DFT results

DFT-PBEsol gives zinc-blende BeSe [F-43m] a lattice constant a of 5.141 Å, a density of 4.302 g/cm³, a mean distance to the nearest neighbour of 2.226 Å, a shortest distance from Be to its first shell of neighbours of 2.226 Å and a longest distance from Be to its first shell of neighbours of 2.226 Å. In experiments on it, a = 5.11 Å (zincblende) and the density is 4.315 g/cm³ (sphalerite). DFT-PBE predicts that GeSi5 [P-1, no. 2] has a lattice constant a of 3.899 Å, a lattice constant b of 6.754 Å and a lattice constant c of 10.29 Å. DFT-PBEsol predicts that NaTlO2 [R-3m, no. 166] (at 1.5 GPa) has a lattice constant a of 3.354 Å, a lattice constant c of 16.33 Å, a density of 8.124 g/cm³, a mean distance to the nearest neighbour of 2.334 Å, a shortest distance from O to its first shell of neighbours of 2.299 Å and a longest distance from O to its first shell of neighbours of 2.438 Å. When NaTlO2 (α-NaFeO2 type, R-3m) at ambient pressure is measured, a = 3.35, c = 16.5 Å. DFT-PBEsol gives Sn [Ia-3, no. 206] a lattice constant a of 7.950 Å, a density of 6.278 g/cm³, a mean distance to the nearest neighbour of 2.849 Å, a shortest distance from Sn to its first shell of neighbours of 2.849 Å and a longest distance from Sn to its first shell of neighbours of 2.852 Å. Measurements on Sn (β, white, I41/amd) find a density of 7298 kg/m³ (298 K). DFT (r2SCAN) predicts that sulfur at the phosphorus position in Y2PCl3 [P4/mmm, no. 123] (1 out of 4) has a lattice constant a of 5.517 Å, a lattice constant c of 5.281 Å, a mean distance from the doped site to its 4 nearest neighbours of 2.815 Å and a change in volume per atom of -0.725 %. DFT-PBE gives LiZr2NiIn [Cmmm] a lattice constant a of 10.13 Å, a lattice constant b of 10.43 Å, a lattice constant c of 3.504 Å, a density of 6.512 g/cm³, a mean distance to the nearest neighbour of 2.639 Å and a shortest distance from Zr to its first shell of neighbours of 2.553 Å. DFT-PBEsol gives ordered Sc0.5Al0.5N [R-3m, no. 166] (-0.8% biaxial strain parallel to (0001)) a lattice constant a of 3.005 Å, a lattice constant c of 14.72 Å, a density of 4.324 g/cm³, a mean distance to the nearest neighbour of 2.099 Å, a shortest distance from N to its first shell of neighbours of 2.072 Å and a longest distance from N to its first shell of neighbours of 2.181 Å. DFT-PBEsol predicts that ordered Mg0.5Zn0.5O [P3m1, no. 156] (+4.5% [0001] uniaxial strain) has a lattice constant a of 3.224 Å, a lattice constant c of 5.361 Å, a density of 4.187 g/cm³, a mean distance to the nearest neighbour of 1.982 Å, a shortest distance from O to its first shell of neighbours of 1.970 Å and a longest distance from O to its first shell of neighbours of 2.009 Å.